HSE06 + SOC run on Ba2ZnSb2 (Ibam) finished: S_undoped(300 K) = 278 μV K⁻¹, S_undoped(600 K) = 131 μV K⁻¹, S_undoped(900 K) = 68 μV K⁻¹